Calculated properties

Crystal	Symmetry	Method	Result	experiment
NbV$_{2}$S	Cmcm, No. 63	r2SCAN+DMFT at 600 K with a fixed double counting	magnetic ions' share of the states at the poorer edge of the gap by DMFT, taken as 0 if there is no gap or a wide band sets it 0.00 %; electronic heat capacity coefficient by DMFT 10.4 mJ/(mol K²)	-
C$_{6}$H$_{2}$NF$_{5}$	Cc, No. 9	r2SCAN+rVV10	isochoric heat capacity (50 K) 41 J/(mol K); isochoric heat capacity (100 K) 80 J/(mol K); isochoric heat capacity (200 K) 141 J/(mol K); isochoric heat capacity (298 K) 182 J/(mol K); isochoric heat capacity (600 K) 258 J/(mol K); isochoric heat capacity (1000 K) 300 J/(mol K)	-
MgFe$_{2}$O$_{4}$	Fd$\bar{3}$m, No. 227	r2SCAN+U	isochoric heat capacity (50 K) 9.8 J/(mol K); isochoric heat capacity (100 K) 41.3 J/(mol K); isochoric heat capacity (200 K) 100.8 J/(mol K); isochoric heat capacity (298 K) 132.3 J/(mol K); isochoric heat capacity (600 K) 161.7 J/(mol K); isochoric heat capacity (1000 K) 170.1 J/(mol K)	heat capacity 34.35 cal/(mol K) (298 K)
K4Ag3Cl10	I4/mmm	r2SCAN+rVV10	energy above hull 11 meV/atom; cohesive energy 2.98 eV/atom; states at Fermi level 0.25 per eV per atom; unenhanced Sommerfeld coefficient 10.0 mJ/(mol K²); density 3.11 g/cm³	-
NbAu$_{4}$	I4/m, No. 87	PBEsol+DMFT	electronic heat capacity coefficient γ 15.260 mJ/(mol K²)	-
Nb$_{2}$Co$_{3}$Ir$_{3}$	Pmmm, No. 47	DFT (r2SCAN)	energy above hull 43 meV/atom; cohesive energy 6.40 eV/atom; states at Fermi level 0.56 per eV per atom; unenhanced Sommerfeld coefficient 10.56 mJ/(mol K²); density 14.35 g/cm³; formation energy with spin-orbit coupling -0.349 eV/atom	-
Rh3Ni	Fmmm	PBEsol+DMFT	electronic heat capacity coefficient γ 23.056 mJ/(mol K²)	-
Y$_{12}$Rh$_{6}$Bi	Im$\bar{3}$, No. 204	DFT (r2SCAN)	energy above hull 68 meV/atom; cohesive energy 5.12 eV/atom; states at Fermi level 0.74 per eV per atom; unenhanced Sommerfeld coefficient 32.9 mJ/(mol K²); density 6.40 g/cm³; formation energy with spin-orbit coupling -0.674 eV/atom	-
La$_{2}$Rh$_{4}$Ge$_{3}$Bi	P$\bar{4}$m2, No. 115	DFT (r2SCAN)	energy above hull 113 meV/atom; cohesive energy 5.18 eV/atom; states at Fermi level 0.46 per eV per atom; unenhanced Sommerfeld coefficient 10.9 mJ/(mol K²); density 9.38 g/cm³; formation energy with spin-orbit coupling -0.808 eV/atom	-
InVO$_{4}$-III	-	first-order quasi-harmonic phonons in HSE06 (with r2SCAN's k-mesh correction)	mean linear thermal expansion at 300 K by HSE06 5.0 10⁻⁶/K; mean linear thermal expansion from 300 to 1000 K by HSE06 6.3 10⁻⁶/K; mean Grüneisen parameter at 300 K by HSE06 0.57; thermal pressure coefficient at 300 K by HSE06 1.27 MPa/K; Reuss bulk modulus at 300 K by HSE06 83.3 GPa; heat capacity at constant pressure at 300 K by HSE06 109.8 J/(mol K)	bulk modulus 69 GPa (CrVO4-type)
Y$_{4}$CoCu$_{3}$	Pmm2, No. 25	DFT (r2SCAN)	energy above hull 28 meV/atom; cohesive energy 4.29 eV/atom; states at Fermi level 0.68 per eV per atom; unenhanced Sommerfeld coefficient 12.88 mJ/(mol K²); density 5.92 g/cm³	-
Mg$_{2}$Co$_{5}$InB$_{2}$	P4/mbm, No. 127	DFT (r2SCAN)	energy above hull 76 meV/atom; cohesive energy 4.26 eV/atom; states at Fermi level 0.46 per eV per atom; unenhanced Sommerfeld coefficient 10.8 mJ/(mol K²); density 6.92 g/cm³	-